crystal & symmetry & system & method & remark & result \\
\hline
Na$_{3}$Bi$_{2}$ScTe$_{6}$ & C2/m, monoclinic & - & r2SCAN+rVV10 & - & density of states effective mass for electrons 3.1 mₑ; effective density of states in the conduction band at room temperature 1.3e+20 per cm³; energy separation between the two lowest conduction bands 0.07 eV; effective mass of a hole (m*$_{h}$) 0.43 mₑ; hole DOS effective mass 0.81 mₑ; N$_{v}$ at room temperature 1.8e+19 per cm³ \\
ordered PdGe$_{0.25}$Si$_{0.75}$ & Pm, monoclinic & - & HSEsol & - & electronic DOS in a window of about ±0.4 eV centered on the Fermi energy 0.226 states/eV per atom \\
CaYAlO$_{4}$ & I4mm, tetragonal & (001) face & r2SCAN & may be polar & surface formation energy 1.59 J m⁻² \\
CoSbS$_{2}$ & R-3m, rhombohedral & - & r2SCAN & - & Re(ε) at 633 nm 1.9; imaginary dielectric function ε$_{2}$(633 nm) 17 \\
C$_{12}$H$_{12}$NaO$_{12}$Y & C222$_{1}$, orthorhombic & - & r2SCAN+rVV10 & - & number of 4d electrons per yttrium atom in filled states 1.2; band center ε_4d − E$_{VBM}$ of occupied Y states -4.09 eV; number of 1s electrons per hydrogen atom in filled states 0.5; band center ε_1s − E$_{VBM}$ of occupied H states -5.89 eV; number of 2p electrons per carbon atom in filled states 2.4; band center ε_2p − E$_{VBM}$ of occupied C states -4.95 eV \\
CaLa$_{3}$Si$_{8}$ & P-4m2, tetragonal & - & r2SCAN & - & orbital-resolved DOS at E$_{F}$ for Ca 3d (eV⁻¹ per Ca atom) 0.29; orbital-resolved DOS at E$_{F}$ for La 5d (eV⁻¹ per La atom) 0.48; orbital-resolved DOS at E$_{F}$ for La 4f (eV⁻¹ per La atom) 0.14; orbital-resolved DOS at E$_{F}$ for Si 3p (eV⁻¹ per Si atom) 0.19 \\
CaNi$_{2}$O$_{4}$ & Pbcm, orthorhombic & - & r2SCAN+U & - & EFG tensor eigenvalue V$_{zz}$ for Ca 2.53 ×10²¹ V/m²; asymmetry parameter of the electric field gradient at Ca 0.16; size of the Ca NMR quadrupolar coupling C$_{Q}$ 2.49 MHz; highest ν$_{NQR}$(Ca) 0.533 MHz; EFG tensor eigenvalue V$_{zz}$ for Ni -3.30 ×10²¹ V/m²; asymmetry parameter of the electric field gradient at Ni 0.95 \\
Ba$_{1.9}$Sr$_{1.1}$V$_{2}$O$_{8}$ & R-3m, rhombohedral & random alloy & HSE06 & - & band gap from the valence band maximum to the conduction band edge near k = (0.38, 0, 1.13) 5.43 eV; E$_{c}$(Γ) − E$_{VBM}$ 5.62 eV \\
Ta$_{2}$O$_{5}$ & C2/m, monoclinic & - & PBEsol & without LO-TO splitting & highest optical phonon frequency at Γ 984 1/cm \\
TaFeGe & Pnma, orthorhombic & - & r2SCAN with spin–orbit coupling & - & MAE density 4.06 MJ/m³; magneto-crystalline anisotropy energy E$_{MCA}$ 1.1 meV per magnetic atom \\
Mg3IrCu2In3 & P-62m & 193Ir Mössbauer spectrum & r2SCAN & - & isomer shift (IS) at the Ir site relative to Ir metal -0.19 mm/s \\
Ta3Se4S2 & P3m1 & - & r2SCAN+rVV10 & - & magnetic moment 0.25 Bohr magnetons per atom \\
PtZn$_{8}$ & I4/mmm, tetragonal & - & LDA & - & electronic DOS in a window of about ±0.4 eV centered on the Fermi energy 0.273 states/eV per atom \\
YSc$_{2}$AlC & P4/mmm, tetragonal & - & vdW-DF2 & - & electronic DOS in a window of about ±0.2 eV centered on the Fermi energy 0.262 states/eV per atom; Voigt–Reuss–Hill shear modulus 66.68 GPa; polycrystalline Young's modulus (Hill) 158.3 GPa; elastic constant C$_{11}$ 175.9 GPa; elastic constant C$_{12}$ 48.09 GPa; elastic constant C$_{13}$ 30.59 GPa \\
Cu2ZnZrSe4 & I-42m & - & PBEsol & - & volume per atom 22.5 Å³ per atom \\
Lu$_{2}$MnS$_{4}$ & Fd-3m, cubic & - & r2SCAN and HSE06 & - & maximum polar LO phonon wavenumber 342 1/cm \\
LaAu$_{6}$Al & P4/mmm, tetragonal & - & r2SCAN & - & Re(ε) at 633 nm -9.4; imaginary dielectric function ε$_{2}$(633 nm) 12 \\
Mg$_{3}$IrIn$_{3}$ & P6$_{3}$/mmc, hexagonal & - & r2SCAN & - & Re(ε) at 633 nm -10; imaginary dielectric function ε$_{2}$(633 nm) 26 \\
CaAs$_{2}$ & C2/m, monoclinic & - & SevenNet-0 (machine-learned potential) & - & volume per atom 24.4 Å³ per atom \\
KTlRuCl6 & C2 & - & r2SCAN+rVV10 shifted to the HSE06 gap & - & theoretical onset energy in excess of the band gap E$_{g}$ 0.06 eV; lowest photon energy with direct absorption coefficient α$_{dir}$ ≥ 10 μm⁻¹ 1.74 eV; direct-transition absorption coefficient α(589 nm) 0.016 per μm; maximum theoretical PV efficiency for a 0.5-micrometer-thick absorber (direct absorption only) 22.0 % \\
BaGaBi & P6$_{3}$mc, hexagonal & - & r2SCAN+rVV10 & - & α$_{s}$ (opaque sample) 53 %; T$_{lum}$ (film thickness 10 nm) 25 %; spectral extent of optical hyperbolicity 0.00 eV; absorptive part ε$_{2}$ of the interband dielectric function averaged from 800 to 2500 nm 19 \\
Zr$_{4}$RhGa & I422, tetragonal & - & r2SCAN+SOC & - & heat of formation -0.56 eV atom⁻¹ \\
Zn$_{2}$Sn$_{2}$As$_{3}$P & C2, monoclinic & Sm-for-Zn substitution, in the growth that favours it most & r2SCAN+rVV10 with HSE06 band edges & - & ΔH$_{f}$ (E$_{F}$ = E$_{VBM}$ + E$_{g}$/2) 2.28 eV \\
NaSnAs & P3m1, trigonal & - & PET-OMat-S+D3(BJ) (machine-learned potential) & - & elastic constant C$_{44}$ 18.04 GPa; polycrystalline Poisson's ratio ν (Hill average) 0.219; v$_{L}$ (polycrystal) 3.635 km/s; transverse sound velocity v$_{t}$ of the polycrystalline aggregate 2.180 km/s; Debye temperature from elastic wave velocities 240.9 K \\